Simulation summary

formula & symmetry & system & theory & remark & result \\
\hline
Na4AgI5 & R-3m & - & r²SCAN & - & average electron effective mass 0.32 mₑ \\
La2OSeF2 & P6_3/m, No. 176 & - & r²SCAN & - & lanthanum phonon band centre 134 cm⁻¹; oxygen phonon band centre 358 cm⁻¹; selenium phonon band centre 128 cm⁻¹; fluorine phonon band centre 257 cm⁻¹ \\
Ag2In2SeS3 & C2, No. 5 & (001)-oriented surface, S termination above In, from the bulk band edges & HSE & - & surface ionization potential 6.38 eV \\
HfMnGe & Pnma, No. 62 & double counting: fixed, bands: r2scan, kelvin: 600 & r2SCAN+DMFT at 600 K with a fixed double counting & - & magnetic-ion character at the poorer band edge in DMFT, set to 0 if gapless or if a wide band determines the gap 0.00 % \\
In5GaSe4S2 & P3m1, No. 156 & - & r2SCAN+D3(BJ) & - & a-axis length 3.924 Å; c lattice constant 24.83 Å \\
TiNbPdCu & P4mm, No. 99 & - & r²SCAN & - & formation enthalpy -0.26 eV/atom \\
non-crystalline Si0.57P0.16Ti0.15La0.12O2.02 & - & - & r²SCAN & a learned potential made the glass & total dielectric constant (electronic + ionic) 6.852 \\
Sr2MgSb2 & Cmc2_1, No. 36 & - & r2SCAN+rVV10 and r2SCAN & - & Raman shift Δν̃ of the most intense peak 108 cm⁻¹; % of total integrated Raman intensity in the dominant peak 16; differential Raman cross section per unit volume of the strongest line 530 ×10⁻⁹ per cm per sr; total Raman scattering efficiency S 3200 ×10⁻⁹ per cm per sr; average electronic dielectric constant 8.34 \\
ZnTeO4 & Pnc2 & - & r²SCAN & - & elastic stiffness constant C44 134 GPa; elastic stiffness constant C55 48.8 GPa; elastic stiffness constant C66 75.5 GPa \\
HfZrMn4 & F-43m, No. 216 & [110] axis strained uniaxially by +1% & PBEsol+DMFT & - & highest long-lived on-site d-electron moment in the paramagnetic (PM) phase 0.851 μ_B; max. d-shell μ_inst 2.190 μ_B; m*/m_band 1.846 \\
monoclinic hafnia & - & Sn_Hf–V_O center & HSE & - & total magnetic moment in charge state +2 0 μ_B; total magnetic moment in charge state 0 0 μ_B; total magnetic moment in charge state -1 1 μ_B; total magnetic moment in charge state -2 0 μ_B \\
CsCl-type SrTe & Pm-3m & - & r2SCANh & doubtful: it includes the strain energy of another functional's geometry & relative energy (rocksalt phase = 0) 270.9 meV per atom \\
BaMg2P2 & P-3m1, No. 164 & Mg_Ba defect, growth conditions giving the lowest defect formation energy & r2SCAN+rVV10 with HSE06 band edges & further charges may be stable & ΔHf (EF = E_VBM + Eg/2) 0.90 eV \\
Sr2InGaTe5 & Cmc2_1, No. 36 & - & r2SCAN+rVV10 & - & convex hull distance ΔE_hull 38 meV per atom; atomization energy per atom 3.56 eV/atom; crystallographic density Dx 5.63 g cm⁻³; formation energy per atom including spin-orbit coupling -1.099 eV/atom \\
CaGaO(BO3) & Ccc2, No. 37 & F_O defect, 8d site (0.15, 0.37, 0.73) & r2SCAN with HSE06 band edges & further charges may be stable & transition level ε(+/−) measured from the VBM 4.52 eV; transition level ε(+/−) measured down from the CBM 1.33 eV \\
CaMg2NP & P4/mmm, No. 123 & - & GGA-PBEsol & - & volume 16.3 A^3/atom \\